formula; space group; theory; remark; magnetic moment per formula unit [μB]
hexagonal Cr2PAs; P-6m2; revPBE; another spin order may be lower; 4.49